[AM05] Ag3Ni3Sn2 [Pmm2]: volume of the unit cell = 123.8 Å³, number of atoms in the cell = 8, volume per atom = 15.48 Å³
[MACE-MPA-0 (machine-learned potential)] AgCrSSe [R3m]: unit cell volume (hexagonal axes, Z = 3) = 242.7 Å³
[MACE-MPA-0 (machine-learned potential)] Ru₂Co [No. 189]: unit-cell volume = 77.35 Å³, number of atoms in the cell = 6
[HSE06] SrTiP₂O₈ [No. 147]: volume of the unit cell = 154.5 Å³, number of atoms in the cell = 12
[r²SCAN] Sr₂MgAl₂ [No. 71]: cell volume = 303.1 Å³, number of atoms in the cell = 10
[SCAN] NaAlTiSe4 [I-4]: unit cell volume = 402.9 Å³, number of formula units Z = 2, volume per atom = 28.78 Å³
[PBEsol] SrPb₄SeS₄ [No. 44]: unit cell volume (20 atoms) = 529.7 Å³, volume per atom = 26.49 Å³
[r²SCAN+rVV10] PbZn₃₁Te₃₂ [No. 115]: unit cell volume (64 atoms) = 1830 Å³